{"formula": "CaI2/PbBi2Te4 heterobilayer", "xc": "HSE06 with r2SCAN's spin-orbit shift", "computed upper sheet's gap [eV]": 4.65}